First-principles data

Q: What does r²SCAN+rVV10 give for the barium magnesium sulfide Ba2MgS3 (No. 62) (for T = 300 K)?
A: The frequency at 50% cumulative lattice thermal conductivity is 40 cm-1 and the frequency at 90% cumulative lattice thermal conductivity is 130 cm-1.

Q: What does DFT-r2SCAN give for the lead magnesium fluoride PbMgF6 (No. 148) (for T = 600 K)?
A: The frequency at 50% cumulative lattice thermal conductivity is 48 cm-1 and the frequency at 90% cumulative lattice thermal conductivity is 147 cm-1.